crystal	space group	case	functional	remark	result
PbCdSn$_2$Se$_4$	Cmmm	-	optB88-vdW	doubtful: it includes the strain energy of another functional's geometry	relative energy E$_{rel}$ (reference: P2/m ordering) -11.10 meV/atom
ordered Rb$_{1.5}$Li$_{0.5}$PaTe$_3$	C2/m	-	r2SCAN+rVV10	-	convex hull distance ΔE$_{hull}$ 15 meV/atom; crystal binding energy relative to isolated atoms 3.96 eV per atom; theoretical density 5.49 g/cc; energy of formation including the spin-orbit interaction -1.222 eV per atom
WCo$_2$Ni	I$\bar{4}$m2	-	r2SCAN	-	lattice parameter a 3.590 Å; lattice constant c 7.258 Å; theoretical density 12.80 g/cc; ⟨d$_{NN}$⟩ 2.538 Å
Ca$_5$MnSe$_6$	C2/m	temperature: 300 K	r2SCAN+rVV10	-	percentage ratio of third-order to harmonic forces under classical thermal sampling 19; percentage contribution of four-phonon processes to the scattering of heat-carrying phonons 22
ordered Mg$_{0.25}$Cd$_{0.75}$Se$_{0.5}$Te$_{0.5}$	Cmm2	-	HSE06	-	calculated direct band gap 1.733 eV
Na$_2$Sb$_4$O$_7$	C2/c	tellurium incorporated on the antimony sublattice (Te$_{\mathrm{Sb}}$), Wyckoff position 8f (0.21, 0.43, 0.28), at the chemical potential limit most favorable to the defect	r2SCAN with HSE06 band edges	-	formation energy with the Fermi level at midgap 1.38 eV
Ba$_3$TaP$_4$	Pnma	-	r2SCAN+rVV10	-	ω$_p$ 1.45 eV; v$_F$,rms 4.45 ×10⁵ m/s; bulk resistivity × electron mean free path 110 ×10⁻¹⁶ Ω m²; minimum plasma frequency 0.20 eV; maximum plasma frequency 2.49 eV; ρ$_{0λ}$ along the best axis 37.8 ×10⁻¹⁶ Ω m²
KLiWS$_4$	P2$_1$/m	-	r2SCAN+rVV10	-	convex hull distance ΔE$_{hull}$ 65 meV/atom; crystal binding energy relative to isolated atoms 4.34 eV per atom; theoretical density 3.36 g/cc; energy of formation including the spin-orbit interaction -1.015 eV per atom
PtIn$_2$ (110)/AlO$_2$H (100) junction	-	-	r2SCAN+rVV10	-	shortest film–substrate distance 2.62 Å; dipole-induced potential shift at the interface 0.49 eV
Y3PdAg2	P4/mmm	-	r2SCAN	-	ω$_p$ 5.13 eV; v$_F$,rms 5.84 ×10⁵ m/s; bulk resistivity × electron mean free path 11.6 ×10⁻¹⁶ Ω m²; minimum plasma frequency 4.66 eV; maximum plasma frequency 5.35 eV; ρ$_{0λ}$ along the best axis 10.7 ×10⁻¹⁶ Ω m²
double perovskite La$_2$MgGeO$_6$	-	nitrogen incorporated on the oxygen sublattice (N$_{\mathrm{O}}$)	r2SCAN with HSE06 band edges	-	transition level ε(3+/2+) measured down from the CBM 4.77 eV; transition level ε(0/-) measured from the VBM 2.05 eV; transition level ε(0/-) measured down from the CBM 3.94 eV
ordered In$_{0.8}$Ga$_{0.2}$As$_{0.2}$Sb$_{0.8}$	Imm2	under biaxial strain of +1.2% in the (001) plane	PET-OMat-S (machine-learned potential)	-	min. optical phonon freq. at Γ (imag. as negative) 31.56 1/cm
Ti3CrCo2	Cmmm	-	r2SCAN	-	V/N 13.6 Å³/atom
ScIn$_2$N$_3$	P$\bar{3}$m1	under biaxial strain of -2.25% in the (0001) plane	r2SCAN+rVV10	-	strain energy 18.67 meV/atom; average in-plane normal stress (+ tensile, − compressive) -10.95 GPa
Zn$_3$Al$_2$Se$_6$	R3	-	r2SCAN	-	maximum thickness-shear-mode (TSM) coupling coefficient k² 0.3 %; max. e31,f (clamped film) 0.10 C m⁻²; maximum energy harvesting figure of merit 0.13 GPa
Sr$_3$PtAu	P2$_1$/c	-	r2SCAN	-	5d orbital population per Pt atom (occupied states) 9.5; mean energy of the filled platinum 5d states measured from the Fermi level -2.78 eV; 5d orbital population per Au atom (occupied states) 9.9; mean energy of the filled gold 5d states measured from the Fermi level -4.74 eV
Cu5AgAl2	Pbam	-	r2SCAN	-	calculated electronic band gap 0.00 eV
(001)-oriented Zr$_3$Si$_2$As$_4$ surface	P4/nmm	slab: large	RPBE	-	RPBE ΔE$_{ads}$(*H) -0.23 eV
Ga$_3$PO$_7$ (11$\bar{2}$0)/KCl (100) junction	-	-	r2SCAN+rVV10	-	ideal work of separation 0.928 J/m²; shortest film–substrate distance 2.35 Å; dipole-induced potential shift at the interface 2.32 eV
(010)-oriented TcSbO$_2$F$_8$ surface	P2$_1$/c	terminated by O (out of SbOF$_2$), with F, Tc, a half layer of O$_2$F$_2$, 2 F, 2 F, SbF$_2$ (out of SbOF$_2$) and SbOF$_2$ beneath, from the bulk band edges	HSE06	-	surface electron affinity (EA) 5.06 eV
(11$\bar{2}$0)-oriented Sc$_4$IrCu$_2$In surface	R$\bar{3}$m	11.6 Å thin film	HSE06	-	calculated electronic band gap 0.00 eV
CuMg30MnO32	P4/mmm	-	r2SCAN+U	-	theoretical density 3.77 g/cc; energy above the lowest-energy combination of other phases 21 meV/atom
K$_2$CdGeTe$_4$	I$\bar{4}$	-	r2SCAN	without LO-TO splitting	highest optical phonon frequency at Γ 225 1/cm
N3H	Cc	-	r2SCAN+rVV10	-	convex hull distance ΔE$_{hull}$ 549 meV/atom; crystal binding energy relative to isolated atoms 3.79 eV per atom; theoretical density 1.56 g/cc